Computed values

| Compound | Symmetry | Method | Remark | Result |
|---|---|---|---|---|
| Fe6AlGaSi4 | I4/mmm | mBEEF | - | average volume per atom 10.4 Å³/atom |
| LaNbGe | P4/nmm | r2SCAN | - | ε$_1$ at 633 nm 8.3; imaginary part of the dielectric function at 633 nm 21 |
| NdDyCr2O8 | F222 | r2SCAN+U | - | effective mass of electrons 4.20 m_0 |
| Hf3IrAl3Si2 | P-62m | r2SCAN | - | ΔE$_f$ -0.76 eV per atom |
| trigonal LiAgPuBr$_6$ | P-31c | r2SCAN+rVV10 | - | magnitude of the Pu spin magnetic moment with spin-orbit coupling 3.85 Bohr magnetons; total spin moment M$_{spin}$ with spin–orbit coupling (SOC) 3.87 μB per formula unit |
| trigonal Ba$_6$PdPtIn | P312 | r2SCAN | - | elastic shear modulus 7.4 GPa; elastic modulus (E) 19.6 GPa; negative ratio of transverse to axial strain 0.32; volumetric mass density 4.70 g/cm^3; K 17.6 GPa; universal anisotropy index A^U 0.58 |
| tetragonal Ga$_4$CN$_2$O | I-42m | PBEsol | - | lowest Γ-point phonon frequency excluding acoustic modes (imaginary reported as negative) 164.2 cm-1; average electronic part of the relative permittivity 6.372; long-wavelength refractive index n$_∞$ averaged over polarisation directions 2.524; Δn (n$_e$ − n$_o$) -0.004 |
| CuAgSbO3 | Pc | PBEsol | without LO-TO splitting | highest-frequency Γ mode without LO–TO splitting 602 cm-1 |